Simulation summary

r2SCAN+rVV10 predicts that CrSeI [I41md] has a formation enthalpy of -0.71 eV atom⁻¹.

WC predicts that Ba3SnO4 [Amm2] has a theoretical minimum vertical band gap of 2.253 eV.

PET-OMat-S (machine-learned potential) gives Rb2AlGaS4 [Pm, no. 6] (periodic 2/2 multilayer) an average volume per atom of 33.3 Å³/atom.

HSE06, as a correction to r2SCAN+rVV10 gives the (100) facet of PrMnO4 [I41/amd, no. 141] (remark: 4f levels left out) a surface IP_HSE06 of 7.52 eV and a surface electron affinity (EA) from the HSE06 hybrid functional of 4.31 eV.

PBEsol predicts that YZr2N3 [P-3m1, no. 164] has a C33 of 422.8 GPa, a C44 of 176.9 GPa, a Drude ħω_p (rms average over x, y and z) of 6.316 eV, an in-plane Drude plasma frequency of 6.593 eV, a c-axis unscreened plasma energy of 5.723 eV and a mean ρ_0 × λ over crystal directions of 10.62 10⁻¹⁶ Ω m².

r²SCAN gives MoMnRhSi [F-43m, no. 216] a bulk modulus B of 214 GPa.

r2SCAN+rVV10 shifted to the HSE06 gap gives TlAlBr4 [P2/c, no. 13] a threshold energy for direct absorption of 1 per micrometer of 5.18 eV, a theoretical absorption onset energy minus bandgap of 0.22 eV, a threshold energy for direct absorption of 10 per micrometer of 5.46 eV, a direct contribution to the absorption coefficient at 589 nm of 0.00 per μm and a theoretical maximum power conversion efficiency of a 0.5 μm thick solar cell from direct absorption of 0.0 %.

HSE06+D3 gives C7H8N4S [P21, no. 4] a unit-cell edge length a of 4.366 Å, a b-axis lattice constant of 5.366 Å, a unit-cell parameter c of 17.30 Å, a mass density of 1.479 g/cc, an average nearest-neighbor distance ⟨d_NN⟩ of 1.188 Å and a β (conventional cell) of 93.14 degrees.

r²SCAN predicts that the random-alloy phase of Bi2O2.625S0.375 [P21/c, no. 14] (remark: The cell didn't keep the structure that is given, since its atoms moved up to 1.0 Å from their sites, so its values are those of a distorted form) has a mixing energy per atom (ΔE_mix) of 41.2 meV per atom, a regular-solution coefficient of the mixing energy of 0.628 eV per shared site, a mass density of 8.58 g/cc and a relative volume deviation from Vegard's law of 2.4 %.

r2SCAN+rVV10 gives a fluorite CaF2 (110)/tetragonal Bi2O2Se (103) junction, lattice match 3 a work of separation per unit area of 0.553 J/m^2, a d_min (film–substrate) of 2.28 Å and an interface dipole Δ of -0.914 eV.

r2SCAN+rVV10 gives Cs2LiSbCl6 [Fm-3m, no. 225] an electric field gradient V_zz at Cs of 0.00 ×10²¹ V/m², an electric field gradient V_zz at Li of 0.00 ×10²¹ V/m², an electric field gradient V_zz at Sb of 0.00 ×10²¹ V/m², an electric field gradient V_zz at Cl of 11.1 ×10²¹ V/m², a Cl-site field-gradient asymmetry parameter of 0.00 and a size of the Cl NMR quadrupolar coupling C_Q of 21.9 MHz.

r²SCAN gives orthorhombic MgGeN2 a mean α_L (1000 K) of 7.0 ×10⁻⁶ K⁻¹ and a mean α_L (1300 K) of 7.1 ×10⁻⁶ K⁻¹.

r²SCAN predicts that Ti3Ta3Ir2 [R32, no. 155] has an average volume per atom of 16.2 Å³/atom.

r²SCAN gives K3Ti2TaO8 [P-3m1, no. 164] an electron DOS mass m_de of 2.1 m0, an effective DOS N_c (T = 300 K) of 7.9e+19 cm⁻³, an energy separation between the two lowest conduction bands of 0.00 eV, an effective mass of a hole (m*_h) of 2.4 m0, a m_dh* of 6.6 m0 and an effective DOS N_v (T = 300 K) of 4.3e+20 cm⁻³.

r²SCAN gives AuSnF [C2, no. 5] an unscreened intraband plasma energy of 3.88 eV, a smallest principal value of unscreened ħω_p of 2.75 eV, a total solar absorptance of an opaque surface of 49 %, a light transmittance τ_v of a 10 nm layer of 31 %, a width of the energy range where the principal components of Re ε differ in sign of 0.00 eV and a mean ε2 over 800–2500 nm (interband only, no Drude term) of 16.

PET-OMat-S (machine-learned potential) gives HfTa2 [P-62m, no. 189] an average volume per atom of 19.8 Å³/atom.